1. RbCrF6 in R-3: GGA-PBEsol cell volume V (hexagonal axes, Z = 3) 368.7 Å³
2. ZrTe2I2 in No. 8: r2SCAN+D4 cell volume V (20 atoms) 798.6 Å³, volume per atom 39.93 Å³
3. Pb5C4Ge in No. 160: rVV10 cell volume V (hexagonal axes, Z = 3) 666.0 Å³
4. SnTe2 in No. 187: rev-vdW-DF2 cell volume V (Z = 4) 377.1 Å³
5. Cs2AlH5 in No. 123: GGA-PBEsol cell volume V (8 atoms) 150.6 Å³
6. Fe2Co2PtNi in Amm2: PET-OMat-S (machine-learned potential) cell volume V (Z = 2) 144.5 Å³
7. L12 Cu3Ag: EAM (force field) cell volume V 54.16 Å³, number of formula units Z 1, volume per atom 13.54 Å³
8. Zn2SSe in R3m: GGA-PBEsol cell volume V (hexagonal axes) 248.6 Å³, number of formula units Z 3
9. NaCl-type GaTe: PET-MAD-S 1.6 (machine-learned potential) cell volume V (8 atoms) 201.4 Å³
10. Ti4AuSiC2 in P-6m2: r²SCAN cell volume V (Z = 1) 106.9 Å³, volume per atom 13.36 Å³
11. Pb2ZrGeO6 in No. 25: SevenNet-0+D3(BJ) (machine-learned potential) cell volume V 139.5 Å³, number of formula units Z 1
12. ScCuSn in No. 216: r²SCAN cell volume V 238.0 Å³, number of atoms in the cell 12